Simulation summary

Crystal  Symmetry  Method  Result
RhPt2Zn  P2/m  DFT (r2SCAN)  unit cell volume 230.2 Å³; number of formula units Z 4
TiWRu2  P4/mmm  AM05  volume of the conventional unit cell (Z = 1) 56.71 Å³
Co2GaPb  Fm-3m  DFT (r2SCAN)  unit cell volume 231.0 Å³; number of formula units Z 4; volume per atom 14.44 Å³
CsRbV2N4  F-43m  DFT (PBEsol)  cell volume 563.1 Å³; number of atoms in the cell 32; volume per atom 17.60 Å³
NbW2O8  Cmmm  DFT (PBE)  cell volume (22 atoms) 260.8 Å³
Sc2PSb  P63/mmc  DFT (LDA)  cell volume V 164.2 Å³; number of formula units Z 2
ZnGaON  P1  DFT (r2SCAN)  unit cell volume (32 atoms) 374.7 Å³
Ti4Ta3  P21/m  DFT (r2SCAN)  unit cell volume 247.2 Å³; number of atoms in the cell 14
Li3FeN2  Ia-3  hybrid DFT (HSE06)  conventional cell volume 870.7 Å³; number of atoms in the cell 96
NiAs-type PtSn  -  DFT (r2SCAN)  cell volume V (Z = 2) 81.38 Å³
NbPBr  P-6m2  PBE+D3(BJ)  conventional cell volume 116.2 Å³; number of formula units Z 2
Cs6Na2MnW6O24·12H2O  R-3m  r2SCAN+U+rVV10  unit cell volume (hexagonal axes, 225 atoms) 2916 Å³